Computed values

PBEsol+D3(BJ) gives a nanosheet of LiOH (P4/nmm, #129) (1L) a cleavage energy E<sub>cl</sub> of 0.5 J m-2. PBE+D3(BJ) predicts that a nanosheet of NbS<sub>2</sub> (R-3m, #166) (3 ML) has a cleavage energy E<sub>cl</sub> of 0.5 J m-2. PBE+D3(BJ) predicts that a nanosheet of WSSe (Pm, #6) (1L) has a cleavage energy E<sub>cl</sub> of 0.6 J m-2. PBE+D3(BJ) gives a sheet of TiSnS2Se2 (P2/m) (1 layer) a cleavage energy E<sub>cl</sub> of 0.4 J m-2. PBE+D3(BJ) gives a sheet of Hf4TiSe10 (C2/m) (1 layer) a cleavage energy E<sub>cl</sub> of 0.4 J m-2. PET-OMat-S+D3(BJ) (machine-learned potential) gives a nanosheet of ordered InSe<sub>0.5</sub>S<sub>0.5</sub> (P3m1, #156) (2 ML) a cleavage energy E<sub>cl</sub> of 0.3 J m-2. rVV10 gives a nanosheet of MnCrAl<sub>2</sub>O<sub>4</sub>Cl<sub>4</sub> (Fmm2, #42) (1L) a cleavage energy E<sub>cl</sub> of 0.3 J m-2. MACE-MPA-0+D3(BJ) (machine-learned potential) gives a sheet of ScAgBr4 (P2/m) (1 layer) a cleavage energy E<sub>cl</sub> of 0.2 J m-2. PBE+D3(BJ) gives a nanosheet of ordered MoS<sub>0.5</sub>Se<sub>1.5</sub> (P2/m, #10) (2 ML) a cleavage energy E<sub>cl</sub> of 0.6 J m-2. PET-OMat-S+D3(BJ) (machine-learned potential) predicts that a nanosheet of BiSbSe<sub>3</sub> (R3m, #160) (2 ML) has a cleavage energy E<sub>cl</sub> of 0.4 J m-2. PBE+D3(BJ) predicts that a nanosheet of NbSSe (R3m, #160) (1L) has a cleavage energy E<sub>cl</sub> of 0.6 J m-2. PET-OMat-S+D3(BJ) (machine-learned potential) gives a nanosheet of Bi<sub>2</sub>Sb<sub>4</sub>Se<sub>2</sub>Te<sub>7</sub> (C2/m, #12) (2 ML) a cleavage energy E<sub>cl</sub> of 0.4 J m-2. PBE+D3(BJ) gives a nanosheet of ordered HfS<sub>0.5</sub>SeTe<sub>0.5</sub> (Cm, #8) (2 ML) a cleavage energy E<sub>cl</sub> of 0.4 J m-2. MACE-MPA-0+D3(BJ) (machine-learned potential) predicts that a nanosheet of PbZrS<sub>2</sub>F<sub>2</sub> (P4mm, #99) (1L) has a cleavage energy E<sub>cl</sub> of 1.0 J m-2. r2SCAN+D3(BJ) gives a sheet of HfSnSe2Te2 (Pm) (2 layers) a cleavage energy E<sub>cl</sub> of 0.3 J m-2. PBE+D3(BJ) gives a nanosheet of ordered Sb<sub>2</sub>S<sub>0.5</sub>SeTe<sub>1.5</sub> (Cm, #8) (3 ML) a cleavage energy E<sub>cl</sub> of 0.4 J m-2. PBE+D3(BJ) predicts that a nanosheet of BiSbTe<sub>3</sub> (P2<sub>1</sub>/m, #11) (1L) has a cleavage energy E<sub>cl</sub> of 0.4 J m-2. PBE+D3(BJ) predicts that a sheet of Sb2SSeTe (R3m) (3 layers) has a cleavage energy E<sub>cl</sub> of 0.4 J m-2. MACE-MPA-0+D3(BJ) (machine-learned potential) predicts that a nanosheet of ordered SnSe<sub>0.75</sub>S<sub>1.25</sub> (Cm, #8) (1L) has a cleavage energy E<sub>cl</sub> of 0.4 J m-2. PBE+D3(BJ) gives a nanosheet of ordered In<sub>0.75</sub>Ga<sub>0.25</sub>Se (Pm, #6) (1L) a cleavage energy E<sub>cl</sub> of 0.3 J m-2. PBE+D3(BJ) gives a nanosheet of ordered In<sub>0.5</sub>Ga<sub>0.5</sub>S (P6<sub>3</sub>mc, #186) (3 ML) a cleavage energy E<sub>cl</sub> of 0.3 J m-2. r2SCAN+rVV10 gives a nanosheet of YCl (R-3m, #166) (1L) a cleavage energy E<sub>cl</sub> of 0.2 J m-2. PBE+D3(BJ) gives a nanosheet of ordered GaSe<sub>0.5</sub>S<sub>0.5</sub> (P-3m1, #164) (3 ML) a cleavage energy E<sub>cl</sub> of 0.3 J m-2. PBE+D3(BJ) predicts that a nanosheet of gamma-InSe (2 ML) has a cleavage energy E<sub>cl</sub> of 0.3 J m-2. LDA predicts that a nanosheet of berndtite (SnS<sub>2</sub>) (P-3m1, #164) (4 ML) has a cleavage energy E<sub>cl</sub> of 0.2 J m-2. PBE+D3(BJ) predicts that a nanosheet of ordered Hf<sub>0.75</sub>Ti<sub>0.25</sub>S<sub>2</sub> (P-3m1, #164) (2 ML) (remark: doubtful) has a cleavage energy E<sub>cl</sub> of 0.5 J m-2. SevenNet-0+D3(BJ) (machine-learned potential) predicts that a nanosheet of Cu<sub>2</sub>WP<sub>2</sub>Cl<sub>2</sub> (Fmm2, #42) (4 ML) has a cleavage energy E<sub>cl</sub> of 0.5 J m-2. rev-vdW-DF2 gives a nanosheet of orthorhombic SnSe (Pnma, #62) (3 ML) a cleavage energy E<sub>cl</sub> of 0.5 J m-2. r2SCAN+D3(BJ) gives a nanosheet of brucite MgH<sub>2</sub>O<sub>2</sub> (P-3m1, #164) (1L) a cleavage energy E<sub>cl</sub> of 0.6 J m-2. PBE+D3(BJ) gives a nanosheet of vulcanite (CuTe) (Pmmn, #59) (3 ML) a cleavage energy E<sub>cl</sub> of 0.6 J m-2. PET-OMAD-S+D3(BJ) (machine-learned potential) predicts that a nanosheet of Hf<sub>2</sub>ZrS<sub>6</sub> (C2/m, #12) (2 ML) has a cleavage energy E<sub>cl</sub> of 0.7 J m-2. r2SCAN+D3(BJ) gives a nanosheet of ordered W<sub>0.5</sub>Mo<sub>0.5</sub>SSe (Pm, #6) (2 ML) a cleavage energy E<sub>cl</sub> of 0.5 J m-2.